Simulation summary

Q: What does r²SCAN+rVV10 give for Mg2CdMnTe4 in #62?
A: The total magnetic moment per formula unit is 0.00 μB.

Task: estimate the HSE06 hybrid DFT result for Mn2Sn in #129 (remark: other calculations of this phase find no net moment).
Answer: net magnetic moment 8.29 μB per formula unit

Task: estimate the r2SCAN meta-GGA result for Co7ZnB4 in #65.
Answer: net moment m per formula unit 0.00 Bohr magnetons

Task: estimate the r2SCAN meta-GGA result for Na3Co2O4 in #63 (remark: another spin order may be lower).
Answer: net magnetic moment 3.00 μB per formula unit

Q: What does DFT (PBEsol) give for Ta4VCo5 in #123 (remark: doubtful)?
A: The magnetic moment is 0.01 μB per formula unit.

Q: What does r2SCAN meta-GGA give for CuMo3Se3 in P63/m?
A: The total spin moment is 0.00 μB per formula unit.

Q: What does r2SCAN meta-GGA give for Ba2AlGe2 in #71?
A: The magnetic moment is 0.00 μB per formula unit.

Task: estimate the DFT-LDA result for NaMnSb2 in #129 (remark: doubtful: it relaxed to a cell whose proportions differ from the given one's by over 8%).
Answer: magnetic moment 0.00 μB per formula unit

Task: estimate the r2SCAN meta-GGA result for Rb12Zn17SnS24 in C2.
Answer: net magnetic moment 0.00 μB/formula unit

Task: estimate the OFR2 result for Zr2Ga in #140.
Answer: magnetic moment 0.00 μB per formula unit

Q: What does HSE06 hybrid DFT give for SrNb2N4 in #11?
A: The magnetic moment is 0.00 μB per formula unit.

Q: What does DFT-LDA give for TiP in #194?
A: The net moment m per formula unit is 0.00 Bohr magnetons.

Task: estimate the r2SCAN meta-GGA result for SrLa5In4 in #123.
Answer: total spin moment 1.28 μB/formula unit

Q: What does r²SCAN+rVV10 give for Ag2AsOF5 in #44?
A: The total magnetic moment is 0.00 μB/formula unit.

Task: estimate the r²SCAN+rVV10 result for HgMoTe in #69.
Answer: magnetic moment 0.00 μB/formula unit

Q: What does r²SCAN+rVV10 give for LaPd2Pt in #123?
A: The magnetic moment is 0.00 μB/formula unit.

Task: estimate the r2SCAN meta-GGA result for SrCa3BiTe3 in Pm-3m.
Answer: magnetic moment 0.00 μB/formula unit

Q: What does HSE06 hybrid DFT give for Fe2WO6 in #136?
A: The net moment is 0.00 μB/formula unit.

Q: What does PBE+U give for Ti2WVO8 in #8 (remark: another spin order may be lower)?
A: The total magnetic moment is 2.17 μB/formula unit.

Task: estimate the r²SCAN+U result for PbFeMo2O8 in #12.
Answer: net magnetic moment 4.00 μB per formula unit

Task: estimate the r²SCAN+rVV10 result for β-ZrNBr.
Answer: net moment per formula unit 0.00 μB

Q: What does r²SCAN+rVV10 give for K3AuTe2 in #15?
A: The total spin moment per formula unit is 0.00 μB.

Task: estimate the r2SCAN meta-GGA result for NaCu2Ta4O12 in #115.
Answer: net moment per formula unit 1.00 μB

Q: What does r2SCAN meta-GGA give for VAlB in #63 (remark: the magnetic order is undecided)?
A: The magnetic moment is 0.2 μB per formula unit.